Computed values

Q: What does DFT-r2SCAN give for Ca3Ni6GaB2 (calcium nickel gallium boride) (space group R-3m, rhombohedral)?
A: The formation energy per atom is -0.39 eV atom⁻¹.

Task: estimate the DFT-r2SCAN result for L21 AlHfCu2.
Answer: bulk modulus B0 149 GPa

Q: What does DFT-PBEsol give for Ge6SSe4Te (space group Cm, monoclinic)?
A: The computed bandgap energy is 0.17 eV.

Task: estimate the r2SCAN shifted to the HSE06 gap result for Rb4SrU3O12 (rubidium strontium uranium oxide) (space group Im-3m, cubic).
Answer: E_onset (direct absorption, α = 10/μm) 4.26 eV, α_direct at λ = 589 nm 0.00 per μm and η_max of an ideal 0.5 μm thick solar cell (direct transitions only) 0.0 %